According to r2SCAN+rVV10, C8H7BF4O2Si [P-1] has a computed energy gap of 3.73 eV.
At the MS0 level, Rb2NaIrO6 [Fm-3m] shows a computed energy gap of 0.54 eV.
At the HSE06 level, K6Na3AlSb4 [P63/mmc] shows a computed energy gap of 1.42 eV.
At the HSE06 level, CeFe2Si2 [I4/mmm] shows a computed energy gap of 0.00 eV.
According to HSE06, KAgPtF6 [P-31c] has a computed energy gap of 3.96 eV.
According to HSE06, Ba3NbF10 [Cmcm] has a computed energy gap of 3.52 eV.
According to HSE06, C9H4N3OSTl [P21/c] has a computed energy gap of 2.88 eV.
At the optB88-vdW level, the (010) surface of Ti2VN3 [P21/m] (7.4 Å film) shows a computed energy gap of 0.00 eV.